## Zn2AuInTe4 in I-4, temperature: 600, bands: hse06, carriers: holes, doping: 19
phonons at Γ and the response to a field (r2SCAN+rVV10) results
static relative permittivity supplied to AMSET: 13.4
effective POP energy: 19 meV

## Mo(100)/monolayer GeSe contact
r2SCAN+rVV10 results
remark: the sheet didn't stay whole
work of separation without relaxation: 4.761 J/m^2
WF of the contact: 3.917 eV
ΔE_vac on adding the sheet: 0.698 eV